Calculated properties

Ba2OTe (P3m1, no. 156) by DFT-PBE -> formation energy -1.79 eV/atom